Calculated properties

crystal  functional  remark  k_AF (T = 300 K) [W m⁻¹ K⁻¹]  α(300 K) [mm²/s]
non-crystalline ITO (In:Sn = 59:41)  r²SCAN+rVV10  a learned potential made the glass; this method failed its lab check; its conductivities tend to be low  0.796  0.324
non-crystalline germanium-silicon-selenium (46 at.% Ge, 17 at.% Si and 37 at.% Se)  r²SCAN+rVV10  a learned potential made the glass; this method failed its lab check; its conductivities tend to be low  0.233  0.155